Computed values

Crystal; Space group; Method; Remark; Result; experiment
CdPdH2F8; C2/m; r²SCAN+rVV10; -; "hull distance 48 meV per atom; crystal binding energy relative to isolated atoms 3.23 eV atom⁻¹; mass density 4.25 g/cm^3"; -
RbTlIn2I6; R3; r²SCAN+rVV10; -; "hull distance 54 meV per atom; crystal binding energy relative to isolated atoms 2.52 eV atom⁻¹; mass density 4.93 g/cm^3; DFT+SOC formation energy -0.778 eV atom⁻¹"; -
NaTi2Cl6; C2/m; r²SCAN+U; -; "hull distance 0.0 meV per atom; mass density 2.55 g/cm^3"; -
Ag3NbTe4; P-43m; r²SCAN+rVV10; -; "hull distance 9 meV per atom; crystal binding energy relative to isolated atoms 3.54 eV atom⁻¹; mass density 6.05 g/cm^3; DFT+SOC formation energy -0.245 eV atom⁻¹"; -
NH4Li2Be2F7; Pnma; r2SCAN; -; "hull distance 0.0 meV per atom; crystal binding energy relative to isolated atoms 4.42 eV atom⁻¹; mass density 2.08 g/cm^3"; -
Pa2PN5; C2/c; r2SCAN; -; "hull distance 0.0 meV per atom; crystal binding energy relative to isolated atoms 6.51 eV atom⁻¹; mass density 8.59 g/cm^3; DFT+SOC formation energy -1.519 eV atom⁻¹"; -
TlSnS3; P-1; r²SCAN+rVV10; -; "hull distance 30 meV per atom; crystal binding energy relative to isolated atoms 3.45 eV atom⁻¹; mass density 5.36 g/cm^3; DFT+SOC formation energy -0.402 eV atom⁻¹"; -
Tl2Ba(SeO3)2; R-3m; r²SCAN+rVV10; -; "hull distance 117 meV per atom; crystal binding energy relative to isolated atoms 4.03 eV atom⁻¹; mass density 4.48 g/cm^3; DFT+SOC formation energy -1.324 eV atom⁻¹"; -
C14H18I2N2P2; P2_1; r²SCAN+rVV10; -; "hull distance 170 meV per atom; crystal binding energy relative to isolated atoms 4.54 eV atom⁻¹; mass density 2.06 g/cm^3; DFT+SOC formation energy -0.072 eV atom⁻¹"; -
Ac2TcO5; I4/m; r2SCAN; -; "hull distance 0.0 meV per atom; crystal binding energy relative to isolated atoms 6.43 eV atom⁻¹; mass density 8.11 g/cm^3; DFT+SOC formation energy -2.991 eV atom⁻¹"; -
Lu2CdS4 thiospinel; -; r2SCAN; -; "hull distance 0.0 meV per atom; crystal binding energy relative to isolated atoms 4.99 eV atom⁻¹; mass density 5.80 g/cm^3"; density 5.85 g/cm³ (spinel)
GaS2; P-1; r²SCAN+rVV10; -; "hull distance 118 meV per atom; crystal binding energy relative to isolated atoms 3.62 eV atom⁻¹; mass density 3.34 g/cm^3"; -
Ba2Si5N8; Pmn2_1; r2SCAN; -; "hull distance 0.0 meV per atom; crystal binding energy relative to isolated atoms 5.75 eV atom⁻¹; mass density 4.63 g/cm^3"; -
Ca2AgF6; P4_2/mnm; r2SCAN; -; "hull distance 102 meV per atom; crystal binding energy relative to isolated atoms 4.55 eV atom⁻¹; mass density 3.62 g/cm^3"; -
C10H12MnN6O2Se2; P2_1/c; r²SCAN+rVV10; -; "hull distance 227 meV per atom; crystal binding energy relative to isolated atoms 4.67 eV atom⁻¹; mass density 1.92 g/cm^3"; -
K3Tb2DySe6; C2/m; r²SCAN+rVV10; 4f levels left out; "hull distance 0.0 meV per atom; mass density 5.19 g/cm^3"; -